perovskite neodymium scandate, CB electrons | r2SCAN + SOC | S at carrier concentration 1e+18 cm⁻³ and T = 300 K: -642 uV/K | S at carrier concentration 1e+19 cm⁻³ and T = 300 K: -445 uV/K | S at carrier concentration 1e+20 cm⁻³ and T = 300 K: -254 uV/K | S at carrier concentration 1e+21 cm⁻³ and T = 300 K: -109 uV/K
Br3C4Ce4 (space group P-1, no. 2) | r2SCAN meta-GGA | ΔHf: -1.2 eV/atom
Al4CaS7 (space group Pmn21, no. 31), interstitial S (S_i) | r2SCAN with HSE06 band edges (remark: further charges may be stable) | ZPL energy for hole capture by the -2 charge state: 2.34 eV | Franck-Condon shift dFC for capture of a hole by a center of charge -2: 0.64 eV | mean phonon energy ħω for hole capture at q = -2: 28 meV | Huang–Rhys factor (lower bound) for hole capture in the -2 charge state: 22.7 | classical NMP hole-capture barrier (initial charge state -2): 1.12 eV | emission maximum assuming radiative hole capture by a center of charge -2: 1.69 eV
tetragonal GeO2(100) with a rhombohedral Ni3C(01-12) overlayer | r2SCAN+rVV10 (remark: this method failed a lab check: work of separation) | W_sep: 1.61 J m⁻²
FeNi12Sb3 (space group P4/mmm, no. 123) | r2SCAN meta-GGA | 3d orbital population per Fe atom (occupied states): 6.5 | EF-referenced center of mass of the occupied Fe 3d partial DOS: -3.89 eV | 3d orbital population per Ni atom (occupied states): 8.9 | EF-referenced center of mass of the occupied Ni 3d partial DOS: -2.17 eV | 5s orbital population per Sb atom (occupied states): 1.6 | EF-referenced center of mass of the occupied Sb 5s partial DOS: -11.13 eV
rock-salt barium polonide, Cs-for-Ba substitution (Cs_Ba), 1/16 substitution | r2SCAN meta-GGA | energy of substitution: 2.9 eV
TiO2, C migration by the vacancy mechanism, rutile, on O's site, paired with a vacancy of O, charge 0 | RPA+ on r2SCAN's orbitals (remark: The test that the top is a first-order saddle didn't settle; this method missed its lab check) | three-dimensional diffusion barrier: 1.51 eV
ScPdP (space group Pnma) | r2SCAN meta-GGA | solar absorptance of an opaque sample: 52 % | daylight transmittance of a 10 nm film: 20 % | hyperbolic window width: 0.00 eV | avg. Im ε_inter for λ from 800 to 2500 nm: 14